Formula & Symmetry & Case & Functional & Remark & Result \\
\hline
La₂ThSe₅ & No. 62 & - & HSE & - & theoretical least direct gap 1.82 eV \\
BaLaCuO4 & I4mm & - & HSE & doubtful: it relaxed to a cell whose proportions differ from the given one's by over 8% & density of states within about 0.2 eV of the Fermi level 0.285 states/eV per atom \\
CuAlS₂ & No. 115 & at 600 K & r²SCAN & - & frequency below which heat is carried in 100 nm grains (50%) 69 cm-1; frequency below which heat is carried in 100 nm grains (90%) 182 cm-1 \\
ordered SrSe₀.₇₅S₀.₂₅ & No. 166 & Sr monovacancy (V_Sr), site 6c at 0 0 0.13, in the growth that favours it most & r2SCAN+rVV10 with HSE06 band edges & - & formation energy with Fermi level in mid gap 1.09 eV \\
Co₃InSn₅ & No. 191 & - & r²SCAN & - & interband ε2 (3 eV) 18; interband ε2 (5 eV) 6.4 \\
Nb2Mn3Ni & P63/mmc & - & r²SCAN & - & field gradient Vzz (Nb) -1.27 ×10²¹ V/m²; field gradient's asymmetry (Nb) 0.04; quadrupole coupling size (Nb) 9.83 MHz; highest NQR line (Nb) 1.64 MHz; field gradient Vzz (Mn) -1.07 ×10²¹ V/m²; field gradient's asymmetry (Mn) 0.86 \\
CaYZn & No. 107 & - & HSE & - & volume 28.8 Å³/atom \\
NbPt6Sn & P4/mmm & - & optB88-vdW & - & formation energy -0.49 eV/atom \\
Sr₂MgMoO₆ & No. 87 & - & r²SCAN & - & formation energy -2.90 eV/atom \\
Cu2CdSnS2Te2 & Fmm2 & - & r²SCAN & without LO-TO splitting & highest zone-center phonon frequency 293 cm-1 \\
Na₃BaSr₂BiSb₂ & No. 38 & - & HSE & - & theoretical least direct gap 1.35 eV; theoretical band gap with spin-orbit coupling 1.02 eV; theoretical least direct gap with spin-orbit coupling 1.02 eV \\
MnInF6 & R-3m & - & HISS & doubtful & theoretical band gap 0.62 eV \\
Sr₃Cd₈Ge₄ & No. 139 & - & r²SCAN & - & volume 24.4 Å³/atom \\
Zr₃Co₂AuAl₃ & No. 189 & - & r²SCAN & - & Neel temperature 461 K; mean field temperature 662 K; magnon bandwidth 363 meV; fastest magnon speed 100 km/s \\
C & Fd-3m & vacancy of C next to interstitial H & HSE & v_C–H_i(-3) may not be converged; shallow levels aren't counted & lowest stable charge -3 e \\
Sr₃Al₂As₄ & No. 15 & at 1 GPa & r²SCAN & - & volume 26.5 Å³/atom \\